{"compound": "rhombohedral V₂Ba₃Se₈", "space_group": "R3̄m", "method": "r2SCAN and r2SCAN+rVV10", "remark": "has imaginary modes", "electronic permittivity": 7.81, "refractive index": 2.80, "birefringence": 0.247, "reflectance below the gap": 0.224, "electronic polarisability [Å³ per formula unit]": 63.1, "highest polar longitudinal frequency [cm-1]": 427}
{"compound": "2D heterostructure ZrS₂/WS₂", "method": "HSE06 with r2SCAN's spin-orbit shift", "calculated lower sheet's gap [eV]": 2.04, "calculated upper sheet's gap [eV]": 1.98}
{"compound": "rhombohedral InBAl₃N₅", "space_group": "R3m", "method": "r2SCAN meta-GGA", "static dielectric constant": 17.2}
{"compound": "Ti4Pd4Zn", "space_group": "I4/mmm", "system": "(001) surface, 7.6 Å film", "method": "r2SCAN+SOC", "remark": "doubtful: it includes the strain energy of another functional's geometry", "surface energy [J/m2]": 1.91}
{"compound": "cubic Cr₄FeAgSe₈", "space_group": "F4̄3m", "system": "at a temperature of 600 K", "method": "r2SCAN meta-GGA", "cubic forces at classical thermal displacements percent of harmonic": 26, "four phonon percent of heat carrying phonons scattering": 13, "tunnelling percent of conductivity": 8}
{"compound": "tetragonal Rh₂Nb₂Mg", "space_group": "P4/mbm", "method": "r2SCAN meta-GGA", "quadrupole coupling size (Nb) [MHz]": 53.5, "highest NQR line (Nb) [MHz]": 8.67, "field gradient Vzz (Rh) [×10²¹ V/m²]": 0.93, "field gradient's asymmetry (Rh)": 1}
{"compound": "orthorhombic Ga₆Fe₆Mn", "space_group": "Immm", "method": "r2SCAN meta-GGA", "density [g/cm³]": 7.53, "energy above competing phases [meV/atom]": -11, "cohesive energy [eV/atom]": 3.86, "states at Fermi level [per eV per atom]": 0.33}
{"compound": "triclinic In₂K₂Si₃GeO₁₂", "space_group": "P1", "method": "r2SCAN meta-GGA", "volume [Å³/atom]": 12.6}
{"compound": "Tb2Fe17C", "space_group": "C2/m", "system": "(100) surface", "method": "r2SCAN meta-GGA", "surface energy [J/m2]": 2.19}
{"compound": "BaSc2F8", "space_group": "C2", "method": "r2SCAN meta-GGA", "remark": "signs depend on the cell's orientation", "Pockels coefficient (r61) [pm/V]": 0.39, "Pockels coefficient (r63) [pm/V]": -0.36}
{"compound": "trigonal Hf₄GeN₄Te", "space_group": "P3̄m1", "method": "a learned potential, on a structure that the potential relaxed and DFT didn't", "volume by a learned potential, on a structure that it relaxed and DFT didn't [Å³ per atom]": 15.87, "formation energy by a learned potential, on a structure that it relaxed and DFT didn't [eV per atom]": -1.410, "energy above rivals by a learned potential, on a structure that it relaxed and DFT didn't [meV per atom]": 145}
{"compound": "amorphous Si64Mg36 oxynitride with 63% N", "method": "r2SCAN+rVV10", "remark": "a learned potential made the glass", "harmonic heat capacity (500 K) [J/(g K)]": 1.00, "harmonic heat capacity (600 K) [J/(g K)]": 1.06}
{"compound": "In3N2", "space_group": "R-3m", "method": "DFT-LDA", "calculated band gap [eV]": 0.00}
{"compound": "monoclinic C₁₀H₄Cl₆N₂", "space_group": "C2/c", "method": "r2SCAN+rVV10", "calculated band gap [eV]": 3.01}
{"compound": "orthorhombic Ga₅N₂Sb₃", "space_group": "Imm2", "method": "PET-OMAD-S (machine-learned potential)", "remark": "without LO-TO splitting", "highest zone-center phonon [cm-1]": 605}
{"compound": "cubic Sn₂Hf₆C", "space_group": "Fm3̄m", "method": "r2SCAN meta-GGA", "nearest neighbours (Hf–C) [Å]": 2.28, "nearest neighbours (Hf–Sn) [Å]": 3.15}
{"compound": "monoclinic MgGe₂O₅", "space_group": "C2/c", "system": "holes in the valence band", "method": "r2SCAN with spin–orbit coupling", "highest power factor over relaxation time (300 K) [×10¹⁰ W/(m K² s)]": 14, "highest power factor over relaxation time (600 K) [×10¹⁰ W/(m K² s)]": 26, "highest power factor over relaxation time (900 K) [×10¹⁰ W/(m K² s)]": 29}
{"compound": "hexagonal Zr₅BSb₃", "space_group": "P6₃/mcm", "method": "r2SCAN meta-GGA", "bulk modulus [GPa]": 125}
{"compound": "Cu3Au-type Rh₃Hf", "system": "(100) surface", "method": "r2SCAN meta-GGA", "surface energy [J/m2]": 2.56}
{"compound": "Cs2LiPS4", "space_group": "Fddd", "method": "r2SCAN+rVV10", "quadrupole coupling size (S) [MHz]": 31.8, "highest NQR line (S) [MHz]": 15.9}
{"compound": "monoclinic Pb₂SO₄F₂", "space_group": "C2/c", "method": "r2SCAN meta-GGA", "electron density of states mass [m_e]": 2.5, "effective density of conduction states at 300 K [per cm³]": 1e+20, "distance to the next conduction band [eV]": 0.17, "hole mass [m_e]": 1.2, "hole density of states mass [m_e]": 2.9, "effective density of valence states at 300 K [per cm³]": 1.3e+20}
{"compound": "NiAg2Si", "space_group": "I-4m2", "method": "vdW-DF-cx", "remark": "doubtful: it includes the strain energy of another functional's geometry", "formation energy [eV/atom]": 0.12}
{"compound": "amorphous B₄₀N₂₉C₂₆H₅ (2.965 g/cc)", "method": "r2SCAN+rVV10", "remark": "a learned potential made the glass; the glass is under strong stress", "electronic dielectric constant": 6.94, "static dielectric constant": 11.5}
{"compound": "monoclinic Sb₃Se₂", "space_group": "C2/m", "method": "r2SCAN+rVV10", "volume [Å³/atom]": 28.9}
{"compound": "Sr2RhIrO8", "space_group": "P-1", "method": "r2SCAN meta-GGA", "mean phonon frequency (Sr) [cm-1]": 132, "mean phonon frequency (Rh) [cm-1]": 254, "mean phonon frequency (Ir) [cm-1]": 199, "mean phonon frequency (O) [cm-1]": 429}
{"compound": "rhombohedral AgZrB", "space_group": "R3m", "method": "r2SCAN meta-GGA", "permittivity at 633 nm (ε1)": -7.8, "permittivity at 633 nm (ε2)": 18}
{"compound": "tetragonal CoHfSi", "space_group": "P4/nmm", "system": "(100) surface, d_slab = 9.2 Å", "method": "DFT (PBEsol)", "surface energy [J/m2]": 2.68}
{"compound": "junction between GaAs and In₀.₂₅Al₀.₂₅Ga₀.₅As on a (001) GaAs substrate", "method": "HSE06 with spin–orbit coupling", "electron barrier from the first layer into the second [eV]": 0.0392, "hole barrier from the first layer into the second [eV]": 0.0385, "calculated first layer's gap [eV]": 1.30, "calculated second layer's gap [eV]": 1.38}
{"compound": "tetragonal GaPd₄Mg₅", "space_group": "P4/mmm", "method": "r2SCAN meta-GGA", "mean Bader basin volume (Mg) [Å³]": 5.7, "mean Bader basin volume (Pd) [Å³]": 26.6, "mean Bader basin volume (Ga) [Å³]": 27.2}
{"compound": "rhombohedral Y₃Se", "space_group": "R3̄m", "method": "r2SCAN+rVV10", "log moment slope with log volume": 0.07, "hydrostatic bulk modulus [GPa]": 53.9}
{"compound": "orthorhombic SnSb₃", "space_group": "Pmm2", "method": "r2SCAN+rVV10", "mean Bader basin volume (Sn) [Å³]": 26.4, "mean Bader basin volume (Sb) [Å³]": 30.4}
{"compound": "trigonal Fe₂Te", "space_group": "P3̄m1", "method": "r2SCAN+rVV10", "nearest neighbours (Fe–Fe) [Å]": 2.29, "nearest neighbours (Fe–Te) [Å]": 2.64}